Simulation summary

Pd2Al in Pnma, no. 62 by DFT (r2SCAN) => unit cell volume (12 atoms) 172.1 Å³
NiAgPd2In in Cm, no. 8 by MACE-MPA-0 (machine-learned potential) => unit cell volume (10 atoms) 166.2 Å³, volume per atom 16.62 Å³